Calculated properties

formula & symmetry & case & theory & remark & result \\
\hline
Ba2 Bi1 O5 Rb1 & Immm, No. 71 & at 300 K & r²SCAN & - & frequency below which heat is carried in 100 nm grains (50%) 76 cm-1; frequency below which heat is carried in 100 nm grains (90%) 341 cm-1 \\
As2 S3 Te1 Y6 & C2/m, No. 12 & - & r²SCAN & - & unscreened plasma energy of free electrons 3.30 eV; least unscreened plasma energy over polarisations 2.88 eV; lowest plasmon 1.94 eV; width of clear window above plasmon 0.00 eV; sunlight absorbed by an opaque piece 50 %; daylight through a 10 nm film 71 % \\
CH10AlFN2O6P2 & Cmcm, No. 63 & O_F defect, in equilibrium with the phases into which the crystal would decompose & r2SCAN+rVV10 with HSE06 band edges & further charges may be stable & formation energy with Fermi level in mid gap 2.36 eV \\
LaY3Se6 & P21/m & - & r2SCAN+rVV10 & - & rms displacement along one axis at 298 K (La) 0.087 Å; rms displacement along one axis at 298 K (Y) 0.092 Å; rms displacement along one axis at 298 K (Se) 0.091 Å \\
Fd-3m HfW2(110) deposited on Im-3m W(110) & - & - & r2SCAN+rVV10 & - & work of separation 5.59 J/m²; shortest distance across 2.66 Å; contact potential -0.878 eV \\
Mg1 Mn4 O8 & Pc, No. 7 & - & r2SCAN+U & - & mean Bader charge (Mg) 1.76 e; mean Bader charge (Mn) 1.90 e; mean Bader charge (O) -1.17 e \\
Al3 La3 Si2 & Cmcm, No. 63 & - & r²SCAN & - & interband ε2 (0.5 eV) 44; interband ε2 (0.75 eV) 34; interband ε2 (1 eV) 25; interband ε2 (1.25 eV) 23; interband ε2 (1.5 eV) 20; interband ε2 (2 eV) 17 \\
melt-quenched amorphous B0.56Ca0.38Al0.06Ox & - & - & r2SCAN+rVV10 & a learned potential made the glass & density 2.720 g/cm³; Young's modulus 70.067 GPa; mean coordination of the cations 4.655; mean bond length 1.982 Å; formation energy -2.948 eV/atom \\
ScCu4Au & F-43m & - & r²SCAN & - & mean Bader basin volume (Sc) 10.4 Å³; mean Bader basin volume (Cu) 12.7 Å³; mean Bader basin volume (Au) 21.3 Å³ \\
CaZrV2O8 & I-4m2 & V vacancy, site 2b at 0 0 0.5 & r2SCAN with HSE06 band edges & - & transition level above valence band (-1/-2) 2.51 eV; transition level below conduction band (-1/-2) 1.47 eV \\
Al1 In1 Sb2 & P-4m2, No. 115 & holes & HSE06 + SOC & - & Seebeck coefficient at 300 K (doping 1e+18 per cm³) 336 μV/K; Seebeck coefficient at 300 K (doping 1e+19 per cm³) 187 μV/K; Seebeck coefficient at 300 K (doping 1e+20 per cm³) 84 μV/K \\
Ca1 O8 S2 Sr1 & P-3m1, No. 164 & - & MACE-MPA-0 (machine-learned potential) & - & lowest optical phonon at the zone centre (negative if imaginary) -77.53 cm⁻¹ \\
Ga1 Ni2 Ti1 & P6_3/mmc, No. 194 & - & r²SCAN & - & mean interband ε2 from 800 to 2500 nm 21 \\
Ge1 Li2 S3 & Cmc2_1, No. 36 & - & AMSET without the carriers' screening of phonons (r2SCAN's bands fitted to HSE06's, with spin-orbit coupling) & - & share of polar phonons in the pure crystal's scattering of electrons at 600 K 92 %; ratio of the best axis's peak power factor with electrons at 600 K by AMSET to the worst axis's at that doping 2.8; peak power factor with electrons at 600 K by AMSET along the best axis 8.0 μW/(cm K²); conductivity with 10¹⁹ electrons per cm³ at 600 K by AMSET 9 S/cm; mobility with 10¹⁹ electrons per cm³ at 600 K by AMSET 6 cm²/(V s) \\
BaCoTeO5 & C2/c & - & r2SCAN+U & - & Neel temperature 20 K; mean field temperature 26 K; Curie Weiss temperature -26 K; magnon bandwidth 5.2 meV; fastest magnon speed 3.0 km/s; slowest magnon speed 1.5 km/s \\
Ge2 Mn1 O6 & P4_2/mnm, No. 136 & - & r²SCAN & - & density 5.88 g/cm³; energy above competing phases 6 meV/atom; cohesive energy 4.99 eV/atom \\